Formula	Space group	Functional	Result
AlPS	Pnma	BEEF-vdW	density ρ 2.13 g cm⁻³
WMo2Te2O15	Cc	r2SCAN meta-GGA	density ρ 5.90 g cm⁻³; energy above the lowest-energy combination of other phases 24 meV per atom
monoclinic Cu2ZnB2S5	C2	r2SCAN meta-GGA	density ρ 4.12 g cm⁻³; energy above the lowest-energy combination of other phases 38 meV per atom; E_coh 4.16 eV atom⁻¹
trigonal ScZrAlB2	P3m1	r2SCAN meta-GGA	density ρ 4.26 g cm⁻³; E_coh 5.83 eV atom⁻¹; electronic DOS g(EF) 0.712 per eV per atom
orthorhombic Ba2CuO3	Immm	DFT (PBEsol)	density ρ 6.35 g cm⁻³; electronic DOS g(EF) 0.23 per eV per atom
orthorhombic Li2BaTiO4	Ama2	r2SCAN meta-GGA	density ρ 4.11 g cm⁻³; energy above the lowest-energy combination of other phases 36 meV per atom; E_coh 5.52 eV atom⁻¹
triclinic Na5LiSi2O7	P-1	r2SCAN meta-GGA	density ρ 2.70 g cm⁻³; energy above the lowest-energy combination of other phases 17 meV per atom; E_coh 4.83 eV atom⁻¹
CrVO5	P4/n	r2SCAN+U+rVV10	density ρ 3.62 g cm⁻³; energy above the lowest-energy combination of other phases 41 meV per atom